DFT results

With DFT (r2SCAN), we obtain for Mg6Ir2Zn [P42/mnm] a mean atoms-in-molecules (AIM) basin volume for Mg of 6.4 Å3, a mean atoms-in-molecules (AIM) basin volume for Ir of 46.3 Å3 and a mean atoms-in-molecules (AIM) basin volume for Zn of 20.3 Å3. With r²SCAN+rVV10, we obtain for SbF5 [I4/m] a mean atoms-in-molecules (AIM) basin volume for Sb of 8.4 Å3 and a mean atoms-in-molecules (AIM) basin volume for F of 14.2 Å3. With DFT (r2SCAN), we obtain for HfZr2Ni3PdAs4 [Pm] a mean atoms-in-molecules (AIM) basin volume for Hf of 13.8 Å3, a mean atoms-in-molecules (AIM) basin volume for Zr of 13.7 Å3, a mean atoms-in-molecules (AIM) basin volume for Ni of 13.4 Å3, a mean atoms-in-molecules (AIM) basin volume for Pd of 18.0 Å3 and a mean atoms-in-molecules (AIM) basin volume for As of 20.8 Å3. Calculations on triclinic EuMo₆S₈ with DFT (r2SCAN) yield a mean atoms-in-molecules (AIM) basin volume for Eu of 19.5 Å3, a mean atoms-in-molecules (AIM) basin volume for Mo of 13.3 Å3 and a mean atoms-in-molecules (AIM) basin volume for S of 23.0 Å3. With r²SCAN+rVV10, we obtain for Cs6Au2OBr2 [C2/m] a mean atoms-in-molecules (AIM) basin volume for Cs of 39.3 Å3, a mean atoms-in-molecules (AIM) basin volume for Au of 50.8 Å3, a mean atoms-in-molecules (AIM) basin volume for O of 20.3 Å3 and a mean atoms-in-molecules (AIM) basin volume for Br of 46.1 Å3. Calculations on CaHf₂TeO₈ [Cmmm] with DFT (r2SCAN) yield a mean atoms-in-molecules (AIM) basin volume for Ca of 11.1 Å3, a mean atoms-in-molecules (AIM) basin volume for Hf of 10.3 Å3, a mean atoms-in-molecules (AIM) basin volume for Te of 8.4 Å3 and a mean atoms-in-molecules (AIM) basin volume for O of 13.9 Å3. With DFT (r2SCAN), we obtain for InGe₂NbO₈ [I4̄m2] a mean atoms-in-molecules (AIM) basin volume for In of 10.5 Å3, a mean atoms-in-molecules (AIM) basin volume for Ge of 8.0 Å3, a mean atoms-in-molecules (AIM) basin volume for Nb of 8.8 Å3 and a mean atoms-in-molecules (AIM) basin volume for O of 12.7 Å3. With r²SCAN+rVV10, we obtain for C₄H₁₄MgN₂O₁₀P₂ [P2₁] a mean atoms-in-molecules (AIM) basin volume for N of 12.1 Å3, a mean atoms-in-molecules (AIM) basin volume for H of 4.1 Å3, a mean atoms-in-molecules (AIM) basin volume for Mg of 4.6 Å3, a mean atoms-in-molecules (AIM) basin volume for C of 6.0 Å3, a mean atoms-in-molecules (AIM) basin volume for P of 3.7 Å3 and a mean atoms-in-molecules (AIM) basin volume for O of 16.3 Å3.